DFT results

Task: estimate the PET-MAD-S 1.6 (machine-learned potential) result for Al3PAs2 (space group I-4m2).
Answer: volume of the unit cell 265.3 Å³, number of formula units Z 2 and volume per atom 22.10 Å³

Task: estimate the r2SCAN result for TaPdPt2 (space group I4/mmm).
Answer: cell volume (8 atoms) 123.2 Å³

Task: estimate the PBE result for Y6CoNi (space group Pmc21).
Answer: conventional cell volume 417.1 Å³ and number of formula units Z 2

Q: What does r2SCAN give for CoAu5 (space group Cmmm) (remark: not the ground state)?
A: The cell volume V is 201.0 Å³ and the number of atoms in the cell is 12.